Crystal & Symmetry & Method & ΔE$_{hull}$ [meV per atom] & Atomization energy per atom [eV per atom] & Electronic DOS g(E$_F$) [per eV per atom] & Bare linear specific-heat coefficient γ$_b$ [mJ/(mol K²)] & Density ρ [g cm⁻³] & Formation energy per atom including spin-orbit coupling [eV per atom] \\
\hline
tetragonal Y$_2$NbPt$_3$Ge$_4$ & P$\bar{4}$m2 & DFT (r2SCAN) & 83 & 5.58 & 0.36 & 8.5 & 10.1 & -0.846 \\
monoclinic PdCu$_2$Au$_2$Zn$_2$ & C2/m & DFT (r2SCAN) & 59 & 3.30 & 0.28 & 4.69 & 12.5 & -0.207 \\